First-principles data

[r2SCAN+D3(BJ)+SOC] BiSeBr (P6_3mc), (0001) in-plane biaxial strain of +1.5%: E_strain = 2.729 meV/atom, average in-plane stress (σxx + σyy)/2 (tensile > 0) = 0.905 GPa
[r²SCAN] BiZnCsF6 (P312), (10-10) in-plane biaxial strain of -1.5%: E_strain = 0.648 meV/atom, average in-plane stress (σxx + σyy)/2 (tensile > 0) = -0.337 GPa
[LDA] β-NaS (P63/mmc), +3% biaxial strain in the (0001) plane: E_strain = 8.204 meV/atom, average in-plane stress (σxx + σyy)/2 (tensile > 0) = 2.278 GPa
[rVV10] CHN5O3 (Cc), [001] axis strained uniaxially by -1.6%: E_strain = 0.138 meV/atom, uniaxial normal stress (compression negative) = -0.239 GPa
[PET-MAD-S 1.6 (machine-learned potential)] RbCsH2 (P4/mmm), (110) in-plane biaxial strain of +2.4%: E_strain = 3.028 meV/atom, average in-plane stress (σxx + σyy)/2 (tensile > 0) = 0.754 GPa
[GGA-PBEsol] AlGa3N4 (R3m), [11-20] axis strained uniaxially by -1.6%: E_strain = 2.629 meV/atom, uniaxial normal stress (compression negative) = -4.755 GPa
[GGA-PBEsol] Cd3Mg2S5 (R-3m), (10-10) in-plane biaxial strain of +2%, no out-of-plane cell relaxation: E_strain = 8.509 meV/atom, average in-plane stress (σxx + σyy)/2 (tensile > 0) = 3.456 GPa
[rVV10] I (P2/c), +2% biaxial strain in the (001) plane, other dimensions held: E_strain = 2.757 meV/atom, average in-plane stress (σxx + σyy)/2 (tensile > 0) = 0.489 GPa
[MACE-MPA-0 (machine-learned potential)] Na2Se5 (C2/m), applied [001]–[010] shear of +1.5%: E_strain = 0.119 meV/atom, stress in shear = 0.097 GPa
[GFN1-xTB (tight binding)] AlB4N5 (I-4m2), +1% uniaxial strain along [110]: E_strain = 0.987 meV/atom, uniaxial normal stress (compression negative) = 4.600 GPa
[GGA-PBEsol] Zn6CuMn (P4/mmm), (001) in-plane biaxial strain of +3%, no out-of-plane cell relaxation (remark: doubtful): E_strain = 15.66 meV/atom
[r2SCAN+D3(BJ)] Bi3SbS3Te3 (Pm), ε = -2.4% along [010], all other strain components zero: E_strain = 4.772 meV/atom, uniaxial normal stress (compression negative) = -2.156 GPa
[MACE-MPA-0 (machine-learned potential)] Zr4HfCN4 (R3m), [1-100] axis strained uniaxially by +0.5%: E_strain = 0.337 meV/atom, uniaxial normal stress (compression negative) = 1.764 GPa
[r2SCAN+SOC] In2Al2PAsSb2 (Cm), ε = -1.5% along [100], all other strain components zero: E_strain = 2.288 meV/atom, uniaxial normal stress (compression negative) = -1.765 GPa
[r²SCAN] diamond (C), [110] axis strained uniaxially by -0.5%: E_strain = 0.590 meV/atom, uniaxial normal stress (compression negative) = -6.049 GPa
[PET-OMat-S (machine-learned potential)] RhBaSO6 (P312), applied [0001]–[11-20] shear of +1.5%: E_strain = 0.256 meV/atom, stress in shear = 0.430 GPa
[Hartree-Fock] BSi2As (I-42d), (100) in-plane biaxial strain of +1%, no out-of-plane cell relaxation: E_strain = 3.031 meV/atom, average in-plane stress (σxx + σyy)/2 (tensile > 0) = 2.844 GPa
[PET-OMat-S+D3(BJ) (machine-learned potential)] ScSbO4 (Cmmm), ε = +1.6% along [010], all other strain components zero: E_strain = 2.772 meV/atom, uniaxial normal stress (compression negative) = 4.450 GPa
[r2SCAN+rVV10] ScLuTe2BrCl (Pmm2), (001) in-plane biaxial strain of -1.5%: E_strain = 4.890 meV/atom, average in-plane stress (σxx + σyy)/2 (tensile > 0) = -1.544 GPa
[SevenNet-0 (machine-learned potential)] Ir6ZrHfB (F-43m), (001) in-plane biaxial strain of +3%, no out-of-plane cell relaxation: E_strain = 46.83 meV/atom, average in-plane stress (σxx + σyy)/2 (tensile > 0) = 15.59 GPa
[PET-OMAD-S (machine-learned potential)] MgSiO3 post-perovskite (Cmcm), -3% biaxial strain in the (001) plane, other dimensions held: E_strain = 26.81 meV/atom, average in-plane stress (σxx + σyy)/2 (tensile > 0) = -18.89 GPa
[SevenNet-l3i5+D3(BJ) (machine-learned potential)] wurtzite BeS, (11-20) in-plane biaxial strain of +1.5%, no out-of-plane cell relaxation: E_strain = 4.594 meV/atom, average in-plane stress (σxx + σyy)/2 (tensile > 0) = 3.391 GPa
[r²SCAN] Bi3Ba4LiO12 (Im-3m), ε = +2% along [111], all other strain components zero: E_strain = 2.868 meV/atom, uniaxial normal stress (compression negative) = 3.363 GPa
[MACE-MPA-0 (machine-learned potential)] Zr2N2Te (P-3m1), [11-20] axis strained uniaxially by +1.5%: E_strain = 1.868 meV/atom, uniaxial normal stress (compression negative) = 2.359 GPa